First-principles data

[r²SCAN+rVV10] vertical Mo₀.₅W₀.₅Se₂/MoTe₂ heterostructure of monolayers: E_bind = 17.2 meV/Å^2, interlayer distance d = 3.72 angstrom, interface dipole = 0.0441 eV